Compound  Symmetry  Functional  net μ_spin (SOC) [μB per formula unit]
Ba4Pt  P2/m, no. 10  r2SCAN+rVV10  0.40
Pu3Si2  P21/c, no. 14  DFT (r2SCAN)  16.49
TaV2S6  P-1  r2SCAN+rVV10  2.86
Fr2NaMgF6  Fm-3m, no. 225  DFT (r2SCAN)  0.41
Hf2Ni9Ga  P4/mmm, no. 123  DFT (r2SCAN)  0.51
Mn3Ti3Sb2O16  P1, no. 1  r2SCAN+U  11.00
Sc8PtZn2  C2/m, no. 12  DFT (r2SCAN)  1.33
La2IrAl3  P63/mmc, no. 194  DFT (r2SCAN)  0.22
Ba4Ga3Sn  Pmm2, no. 25  DFT (r2SCAN)  1.41
NbNi15Sb4  P4/mmm, no. 123  DFT (r2SCAN)  1.64
Pt2AlO6  Pnnm, no. 58  DFT (r2SCAN)  0.82
Sc5Sb  P-62m  DFT (r2SCAN)  1.07
Ba7Au4Zn  Cm  DFT (r2SCAN)  0.28
BaW6O18  P6mm  r2SCAN+U  0.58
BaLa8Ir5  C2/m, no. 12  DFT (r2SCAN)  0.38
Sc4Sb3  C2/m, no. 12  DFT (r2SCAN)  1.43
K4NaHg3F12  Im-3m, no. 229  DFT (r2SCAN)  0.26
Mn5Ir  Cmmm  DFT (r2SCAN)  3.02
Ca3Pt6Al2  Im-3m, no. 229  DFT (r2SCAN)  0.29
Sc5Ir4Al  P4/mmm  DFT (r2SCAN)  0.24
La5PtCu2  I4/mcm  DFT (r2SCAN)  1.95
Mn3Pt  P63/mmc  DFT (r2SCAN)  3.67
Ti3Au4Al2  P-3m1  DFT (r2SCAN)  2.00
Ti5NbSb2  P-4m2, no. 115  DFT (r2SCAN)  4.44